DFT results

CuTaO3 [No. 12] was studied in r2SCAN meta-GGA, where its unit cell volume (40 atoms) equals 549.6 Å³.